First-principles data

When Cu₂PdZn₄ (I4/mmm, No. 139) is calculated with PBEsol, the volume of the unit cell (Z = 2) is 199.3 Å³.

We ran r2SCAN on LiCu2VO4 (I-4) and found that its volume of the unit cell (16 atoms) is 176.3 Å³ and its volume per atom is 11.02 Å³.